[r²SCAN] Ba₂ZnB₂S₆ (C2/m, monoclinic): nearest neighbours (B–S) = 1.80 Å, nearest neighbours (Zn–S) = 2.46 Å, nearest neighbours (Ba–S) = 3.20 Å
[r²SCAN] Ce₃Ga₄Cl (I4/mcm, tetragonal): permittivity at 633 nm (ε1) = 2.9, permittivity at 633 nm (ε2) = 20
[r²SCAN+rVV10] amorphous Bi44Ge5Te51 oxide (remark: a learned potential made the glass): harmonic heat capacity (500 K) = 0.335 J/(g K), harmonic heat capacity (600 K) = 0.344 J/(g K)
[r²SCAN] Os on Si(110): interface energy = 1.08 J/m²